First-principles data

With a hydrogen-like model (on r²SCAN's band mass), we obtain for Ag_i in hexagonal Mg3BN3 (remark: a hydrogen-like estimate) a donor level below the CBM of 0.07 eV and a depth of the defect's deepest level from the nearer band edge of 0.07 eV.

With r²SCAN, against HSE06's band edges, we obtain for W_Mo in Sr3MoO6 (R-3) a donor level below the CBM of 3.11 eV and a depth of the defect's deepest level from the nearer band edge of 0.81 eV.